Simulation summary

* B4HfMn (Pbam): DFT (r2SCAN) states at the Fermi level per eV per atom of its element (Hf 5d) 0.25, states at the Fermi level per eV per atom of its element (Mn 3d) 0.78, states at the Fermi level per eV per atom of its element (B 2p) 0.072